* zircon-type AsO4Sc, substitutional fluorine on the oxygen site (F_O), at the chemical potential limit most favorable to the defect: r²SCAN with HSE06 band edges formation energy with Fermi level in mid gap 1.18 eV
* BiInO3 (Pna2_1), substitutional nitrogen on the oxygen site (N_O), under growth conditions most conducive to the defect, on the 4a site at (0.05, 0.61, 0.46): r²SCAN with HSE06 band edges formation energy with Fermi level in mid gap 2.53 eV
* Se2Si (P2_1/c), silicon antisite on the selenium site (Si_Se), Wyckoff position 4e (0.16, 0.03, 0.2), at the chemical potential limit most favorable to the defect: r²SCAN+rVV10 with HSE06 band edges formation energy with Fermi level in mid gap 2.08 eV
* valentinite (O3Sb2), antimony self-interstitial (Sb_i), at the chemical potential limit most favorable to the defect: r²SCAN with HSE06 band edges formation energy with Fermi level in mid gap 2.22 eV
* Nb2O9Sr4 (P6_3/m), oxygen vacancy (V_O), Wyckoff position 12i (0.08, 0.35, 0.6), at the chemical potential limit that most favours the defect: r²SCAN with HSE06 band edges (remark: further charges may be stable) formation energy with Fermi level in mid gap -0.31 eV
* chalcopyrite Sb2SnZn, zinc vacancy (V_Zn), at the chemical potential limit most favorable to the defect: r²SCAN+rVV10 with HSE06 band edges (remark: further charges may be stable) formation energy with Fermi level in mid gap 0.97 eV
* PRhSe (P2_13), substitutional antimony on the selenium site (Sb_Se), at the chemical potential limit most favorable to the defect: r²SCAN with HSE06 band edges formation energy with Fermi level in mid gap 0.90 eV
* ordered Sn0.75Ge0.25O2 (Immm), germanium antisite on the tin site (Ge_Sn), 4f position, fractional coordinates 0.25, 0.5, 0, optimal growth conditions for forming this defect: r²SCAN with HSE06 band edges formation energy with Fermi level in mid gap 0.16 eV
* BaO9RbScSi3 (P2_1/c), substitutional zirconium on the scandium site (Zr_Sc), at the chemical potential limit most favorable to the defect: r²SCAN with HSE06 band edges (remark: further charges may be stable) formation energy with Fermi level in mid gap -0.87 eV
* CsLiHgTe2 (I-4m2), Te vacancy, in the growth that favours it most: r²SCAN+rVV10 with HSE06 band edges formation energy with Fermi level in mid gap 0.99 eV
* FO4PZr (C2/c), substitutional sulfur on the fluorine site (S_F), at the chemical potential limit most favorable to the defect: r²SCAN with HSE06 band edges (remark: further charges may be stable) formation energy with Fermi level in mid gap 1.93 eV
* ZrSnS3 (Pnma, No. 62), thulium dopant on a tin site, in the growth that favours it most: r²SCAN+rVV10 with HSE06 band edges (remark: further charges may be stable) formation energy with Fermi level in mid gap 0.77 eV
* BCoMgO4 (Pnma), substitutional aluminum on the magnesium site (Al_Mg), at the chemical potential limit most favorable to the defect: r²SCAN with HSE06 band edges formation energy with Fermi level in mid gap 0.23 eV
* AgBiP2S6 (P-1), bismuth vacancy (V_Bi), at the chemical potential limit most favorable to the defect: r²SCAN+rVV10 with HSE06 band edges (remark: further charges may be stable) formation energy with Fermi level in mid gap 1.10 eV
* triclinic CaGe2O5, substitutional terbium on the calcium site (Tb_Ca), at the chemical potential limit most favorable to the defect: r²SCAN with HSE06 band edges (remark: further charges may be stable) formation energy with Fermi level in mid gap -0.62 eV
* HgRh2Se4 (Fd-3m), Se on Hg's site, in the growth that favours it most: r²SCAN with HSE06 band edges (remark: further charges may be stable) formation energy with Fermi level in mid gap 1.38 eV
* Li2Mg2NO9P3 (P2_13), substitutional sulfur on the oxygen site (S_O), 12b (0.01, 0.89, 0.21), μi set by the competing phases the host would decompose into: r²SCAN with HSE06 band edges (remark: further charges may be stable) formation energy with Fermi level in mid gap 0.77 eV
* AgDy3GeS7 (P6_3), substitutional nitrogen on the sulfur site (N_S), 6c site (0.1, 0.58, 0.65), most favorable growth conditions for this defect: r²SCAN with HSE06 band edges (remark: further charges may be stable) formation energy with Fermi level in mid gap 2.11 eV
* S2Sr3Te (Immm), substitutional lanthanum on the strontium site (La_Sr), Wyckoff position 4i (0, 0, 0.32), at the chemical potential limit that most favours the defect: r²SCAN+rVV10 with HSE06 band edges formation energy with Fermi level in mid gap -0.52 eV
* β-Al2O5Ti, substitutional magnesium on the aluminum site (Mg_Al), at the chemical potential limit most favorable to the defect: r²SCAN with HSE06 band edges formation energy with Fermi level in mid gap 0.72 eV
* CH10AlFN2O6P2 (Cmcm), hydrogen vacancy (V_H), at (0, 0.52, 0.63), Wyckoff 8f, μi from equilibrium with the crystal's decomposition phases: r²SCAN+rVV10 with HSE06 band edges formation energy with Fermi level in mid gap 1.57 eV
* BiSe2 (C2/m), substitutional sulfur on the selenium site (S_Se), Wyckoff position 4i (0.35, 0, 0.39), at the chemical potential limit that most favours the defect: r²SCAN+rVV10 with HSE06 band edges formation energy with Fermi level in mid gap 0.02 eV
* cubic CdS (F-43m), cadmium vacancy (V_Cd), at the chemical potential limit most favorable to the defect: r²SCAN with HSE06 band edges (remark: further charges may be stable) formation energy with Fermi level in mid gap 2.30 eV
* Ag2PO3F (C2/c, no. 15), Pr atom occupying an Ag lattice site, Wyckoff site 4e at 0, 0.03, 0.25, growth conditions giving the lowest defect formation energy: r²SCAN with HSE06 band edges (remark: further charges may be stable) formation energy with Fermi level in mid gap 2.33 eV